Simulation summary

MoSeCl3 (C2/c) / GGA-PBE / cell volume V: 1155 Å³ / number of atoms in the cell: 40
CaPd5 (P6/mmm) / PET-OMat-S (machine-learned potential) / cell volume V (6 atoms): 110.5 Å³
InGa<sub>2</sub>Al<sub>2</sub>P<sub>5</sub> (Imm2, No. 44) / PET-OMAD-S (machine-learned potential) / cell volume V: 424.0 Å³ / number of formula units Z: 2
V<sub>2</sub>NiRh (Cmcm, No. 63) / GGA-PBEsol / cell volume V: 198.7 Å³ / number of atoms in the cell: 16
MgZrRh<sub>2</sub> (P4/mmm, No. 123) / r²SCAN / cell volume V: 64.36 Å³ / number of formula units Z: 1
Sn<sub>4</sub>RuP<sub>4</sub> (P1, No. 1) / GGA-PBEsol / cell volume V (Z = 1): 195.4 Å³
C<sub>5</sub>H<sub>10</sub>N<sub>10</sub>S<sub>2</sub> (P-1, No. 2) / r2SCAN+D3(BJ) (remark: doubtful: two programs disagree under rVV10) / cell volume V: 634.1 Å³ / number of formula units Z: 2
Ca2PdInN (P4/mmm) / PET-OMat-S (machine-learned potential) / cell volume V: 101.3 Å³ / number of formula units Z: 1
BiSb<sub>3</sub>Te<sub>6</sub> (R3m, No. 160) / r2SCAN+rVV10 / cell volume V (hexagonal axes): 1002 Å³ / number of formula units Z: 3 / volume per atom: 33.40 Å³
KAsSe2 (Cc) / optB88-vdW / cell volume V: 985.0 Å³ / number of formula units Z: 8 / volume per atom: 30.78 Å³
GaAsSiO (P4/nmm, No. 129) / HSE / cell volume V: 136.0 Å³ / number of atoms in the cell: 8 / volume per atom: 17.00 Å³
LaPtGe<sub>2</sub> (Cmcm, No. 63) / PET-OMat-S (machine-learned potential) / cell volume V (Z = 4): 344.1 Å³
phosphorus oxynitride (C2, No. 5) / r2SCAN+rVV10 / cell volume V: 361.0 Å³ / number of atoms in the cell: 24 / volume per atom: 15.04 Å³
SrAg<sub>2</sub>SiS<sub>3</sub>Se (P1, No. 1) / HSE / cell volume V: 183.9 Å³ / number of atoms in the cell: 8
InAl2As3 (I-4m2) / PBEsol+D3(BJ) / cell volume V: 286.2 Å³ / number of atoms in the cell: 12 / volume per atom: 23.85 Å³
EuZrSiO5 (C2/c) / r2SCAN+rVV10 / cell volume V (Z = 4): 423.7 Å³
C<sub>2</sub>H<sub>6</sub>Mg (P2<sub>1</sub>/c, No. 14) / r2SCAN+D3(BJ) / cell volume V: 299.0 Å³ / number of atoms in the cell: 36 / volume per atom: 8.306 Å³
La<sub>2</sub>VAlO<sub>6</sub> (P4/mmm, No. 123) / r²SCAN / cell volume V: 113.7 Å³ / number of formula units Z: 1
LiGaSi<sub>2</sub>O<sub>6</sub> clinopyroxene (C2/c, No. 15) / HSE / cell volume V (40 atoms): 408.4 Å³
Tl3MoBr7 (Cm) / r2SCAN+U+rVV10 / cell volume V (Z = 2): 690.6 Å³
zinc-blende BeS (F-43m) / LDA / cell volume V (8 atoms): 110.9 Å³ / volume per atom: 13.86 Å³
In<sub>2</sub>GaP<sub>2</sub>As (I-4m2, No. 119) / MACE-MPA-0 (machine-learned potential) / cell volume V (Z = 2): 306.9 Å³ / volume per atom: 25.57 Å³
NbW (Cmmm, No. 65) / HSE / cell volume V: 66.42 Å³ / number of atoms in the cell: 4
Cu3PSe4 (Pmn21) / r²SCAN / cell volume V: 325.8 Å³ / number of formula units Z: 2